At the DFT-r2SCAN level, Pt6ZnSn [P4/mmm] shows a ΔE_f of -0.4 eV per atom.
According to r2SCAN+rVV10, Sr3Ag2 [R-3] has a ΔE_f of -0.2 eV per atom.
According to MS2, FeI2 [P-3m1] has a ΔE_f of -0.2 eV per atom. Experimentally, FeI2 (P-3m1) has a formation enthalpy of -116.4 kJ/mol (298 K).
According to DFT-r2SCAN, FeCo3Pt [P21/m] has a ΔE_f of -0.1 eV per atom.
According to mBEEF, ordered CaCuSi0.5Ge0.5 [P-6m2] (remark: doubtful: it relaxed to a cell whose proportions differ from the given one's by over 8%) has a ΔE_f of -0.4 eV per atom.
At the r2SCAN+D3(BJ) level, a sheet of Hf2TaSSe5 [Cm] (1 layer) shows a ΔE_f of -1.3 eV per atom.
At the MACE-MPA-0 (machine-learned potential) level, RuSi4P4 [P1] shows a ΔE_f of -0.3 eV per atom.
According to r2SCAN+U, PbCu2O3 [C2/c] has a ΔE_f of -0.9 eV per atom.